Computed values

HSE06 with spin–orbit coupling gives CB electrons in C₁₄H₂₄Ag₂F₄O₄S₄ (P1̄) (remark: The electrons are so heavy that they may hop rather than move in bands, which the calculation assumes) a Seebeck coefficient S at T = 900 K and doping concentration 1e+18 cm⁻³ of -730 uV/K, a Seebeck coefficient S at T = 900 K and doping concentration 1e+19 cm⁻³ of -532 uV/K, a Seebeck coefficient S at T = 900 K and doping concentration 1e+20 cm⁻³ of -332 uV/K and a Seebeck coefficient S at T = 900 K and doping concentration 1e+21 cm⁻³ of -127 uV/K. r²SCAN with spin–orbit coupling predicts that valence-band holes in Zn₂Ge₃O₈ (P4₃32) has a Seebeck coefficient S at T = 900 K and doping concentration 1e+18 cm⁻³ of 875 uV/K, a Seebeck coefficient S at T = 900 K and doping concentration 1e+19 cm⁻³ of 676 uV/K, a Seebeck coefficient S at T = 900 K and doping concentration 1e+20 cm⁻³ of 478 uV/K and a Seebeck coefficient S at T = 900 K and doping concentration 1e+21 cm⁻³ of 281 uV/K. HSE06 with spin–orbit coupling predicts that electrons in LiMo2O5(AsO4) (Pmmn) has a Seebeck coefficient S at T = 900 K and doping concentration 1e+18 cm⁻³ of -771 uV/K, a Seebeck coefficient S at T = 900 K and doping concentration 1e+19 cm⁻³ of -572 uV/K, a Seebeck coefficient S at T = 900 K and doping concentration 1e+20 cm⁻³ of -374 uV/K and a Seebeck coefficient S at T = 900 K and doping concentration 1e+21 cm⁻³ of -178 uV/K. HSE06 with spin–orbit coupling gives CB electrons in AgAlTeS (Cc) a Seebeck coefficient S at T = 900 K and doping concentration 1e+18 cm⁻³ of -427 uV/K, a Seebeck coefficient S at T = 900 K and doping concentration 1e+19 cm⁻³ of -236 uV/K and a Seebeck coefficient S at T = 900 K and doping concentration 1e+20 cm⁻³ of -100 uV/K. HSE06 with spin–orbit coupling predicts that holes in Cs3As5O9 (P31m) has a Seebeck coefficient S at T = 900 K and doping concentration 1e+18 cm⁻³ of 778 uV/K, a Seebeck coefficient S at T = 900 K and doping concentration 1e+19 cm⁻³ of 580 uV/K, a Seebeck coefficient S at T = 900 K and doping concentration 1e+20 cm⁻³ of 381 uV/K and a Seebeck coefficient S at T = 900 K and doping concentration 1e+21 cm⁻³ of 177 uV/K. r²SCAN with spin–orbit coupling gives CB electrons in Sr₂LaTa₃O₁₁ (Immm) a Seebeck coefficient S at T = 900 K and doping concentration 1e+18 cm⁻³ of -748 uV/K, a Seebeck coefficient S at T = 900 K and doping concentration 1e+19 cm⁻³ of -550 uV/K, a Seebeck coefficient S at T = 900 K and doping concentration 1e+20 cm⁻³ of -353 uV/K and a Seebeck coefficient S at T = 900 K and doping concentration 1e+21 cm⁻³ of -164 uV/K. HSE06 with spin–orbit coupling gives CB electrons in Th₂AlH₄ (I4/mcm) a Seebeck coefficient S at T = 900 K and doping concentration 1e+18 cm⁻³ of 7 uV/K, a Seebeck coefficient S at T = 900 K and doping concentration 1e+19 cm⁻³ of 7 uV/K, a Seebeck coefficient S at T = 900 K and doping concentration 1e+20 cm⁻³ of 7 uV/K and a Seebeck coefficient S at T = 900 K and doping concentration 1e+21 cm⁻³ of 4 uV/K. HSE06 with spin–orbit coupling gives CB electrons in BaZn₂Sb₂ (Pnma) a Seebeck coefficient S at T = 900 K and doping concentration 1e+18 cm⁻³ of -61 uV/K, a Seebeck coefficient S at T = 900 K and doping concentration 1e+19 cm⁻³ of -86 uV/K and a Seebeck coefficient S at T = 900 K and doping concentration 1e+20 cm⁻³ of -139 uV/K. r²SCAN with spin–orbit coupling predicts that electrons in AgMg2GaTe4 (I-42m) has a Seebeck coefficient S at T = 900 K and doping concentration 1e+18 cm⁻³ of -599 uV/K, a Seebeck coefficient S at T = 900 K and doping concentration 1e+19 cm⁻³ of -402 uV/K, a Seebeck coefficient S at T = 900 K and doping concentration 1e+20 cm⁻³ of -219 uV/K and a Seebeck coefficient S at T = 900 K and doping concentration 1e+21 cm⁻³ of -86 uV/K. r²SCAN with spin–orbit coupling predicts that CB electrons in zircon-type dysprosium orthovanadate has a Seebeck coefficient S at T = 900 K and doping concentration 1e+18 cm⁻³ of -661 uV/K, a Seebeck coefficient S at T = 900 K and doping concentration 1e+19 cm⁻³ of -463 uV/K, a Seebeck coefficient S at T = 900 K and doping concentration 1e+20 cm⁻³ of -269 uV/K and a Seebeck coefficient S at T = 900 K and doping concentration 1e+21 cm⁻³ of -103 uV/K. r²SCAN with spin–orbit coupling predicts that CB electrons in Rb₂PbCr₂O₈ (R3̄m) has a Seebeck coefficient S at T = 900 K and doping concentration 1e+18 cm⁻³ of -714 uV/K, a Seebeck coefficient S at T = 900 K and doping concentration 1e+19 cm⁻³ of -516 uV/K, a Seebeck coefficient S at T = 900 K and doping concentration 1e+20 cm⁻³ of -318 uV/K and a Seebeck coefficient S at T = 900 K and doping concentration 1e+21 cm⁻³ of -132 uV/K. r²SCAN with spin–orbit coupling gives CB electrons in ordered CdSn₀.₅Si₀.₅As₂ (I4̄2m) (remark: The undoped crystal's own electrons and holes change the coefficient by 10 μV/K or more up to 10¹⁹ per cm³ at 300 K, up to 10¹⁹ at 600 K and up to 10²⁰ at 900 K, and the second set's often at heavier doping and lower temperature too. Those values hang on the gap, and on giving electrons and holes the same relaxation time. r2SCAN usually makes a gap too narrow) a Seebeck coefficient S at T = 900 K and doping concentration 1e+18 cm⁻³ of -41 uV/K, a Seebeck coefficient S at T = 900 K and doping concentration 1e+19 cm⁻³ of -53 uV/K and a Seebeck coefficient S at T = 900 K and doping concentration 1e+20 cm⁻³ of -111 uV/K.